Within PBEsol, Co1 P2 U1 (P4/nmm) is found to have a unit cell volume of 120.0 Å³, a number of formula units Z of 2 and a volume per atom of 15.00 Å³.

C3 Ge2 Si4 Sn1 (R3m) was studied in GFN1-xTB (tight binding), where its unit cell volume (hexagonal axes) equals 478.1 Å³, its number of atoms in the cell equals 30 and its volume per atom equals 15.94 Å³.

Within SCAN+rVV10, F6 Mn1 Nb1 Rb2 (Fm-3m) is found to have a unit cell volume (40 atoms) of 627.6 Å³.

Au3 Hf1 (Pmmn) was studied in r²SCAN, where its unit cell volume (8 atoms) equals 143.6 Å³.

As1 I1 Sr2 (R-3m) was studied in SevenNet-l3i5 (machine-learned potential), where its unit cell volume (hexagonal axes) equals 439.2 Å³, its number of atoms in the cell equals 12 and its volume per atom equals 36.60 Å³.

Ir1 Ni1 Pd1 Si6 (Imm2) was studied in PBEsol, where its unit cell volume (Z = 2) equals 262.8 Å³ and its volume per atom equals 14.60 Å³.

B1 InN was studied in PBE, where its unit cell volume (Z = 4) equals 106.1 Å³.

Ag5 Y1 (F-43m) was studied in MACE-MPA-0 (machine-learned potential), where its unit cell volume (Z = 4) equals 481.0 Å³.

Ba2 Hg1 N1 Ru1 (P4/mmm) was studied in GAM, where its unit cell volume equals 139.2 Å³, its number of formula units Z equals 1 and its volume per atom equals 27.85 Å³.

Within LDA, MgSiAs2 (Cm) is found to have a unit cell volume of 372.4 Å³ and a number of atoms in the cell of 16.

Within HSE06, Be1 Mg2 Se3 (Cc) is found to have a unit cell volume (24 atoms) of 548.9 Å³.

CoNiAl2 (P21) was studied in PBEsol, where its unit cell volume (8 atoms) equals 95.03 Å³.